DFT results

Within r2SCAN+U+rVV10, Mn5SnO12 (C2/m) is found to have a hole mass (at 14° from [101]) of 3.8 m_e, a hole mass (at 17° from [10−1]) of 4.3 m_e and a hole mass (along b) of 6.2 m_e. Au2Cs3F (Cmcm, orthorhombic) was studied in r2SCAN, where its hole mass (along c) equals 0.60 m_e and its hole mass (along a) equals 1.4 m_e.